Calculated properties

Calculations on monoclinic Ge4SnSiN8 (Pm) with GGA-PBE yield a volume of the unit cell of 184.6 Å³ and a number of formula units Z of 1.

Calculations on gamma-titanium aluminide with EAM (force field) yield a volume of the unit cell (Z = 1) of 33.46 Å³.